DFT results

r²SCAN gives PuScBa2O6 [Fm-3m, #225] a ratio of bulk to shear moduli (K/G) of 1.94, a speed of sound (longitudinal) of 5.71 km/s, a transverse sound velocity of 3.16 km/s, a v_m of 3.52 km/s, a T_D of 423 K and a minimum lattice thermal conductivity κ_min of 1.1 W/(m K).